Within DFT-PBEsol, ordered Cs₀.₅Rb₀.₅AgBr₃ [I4̄m2] (remark: doubtful: the k-mesh, or the interpolation on it, may be too coarse) is found to have a mean atomic volume of 30 Å3/atom.